Calculated properties

According to r²SCAN, UPS in P4/nmm, no. 129 has a total magnetic moment of 2.49 μB per formula unit.
According to r²SCAN, Li3MgSi2 in R3m, no. 160 has a total magnetic moment of 0.00 μB per formula unit.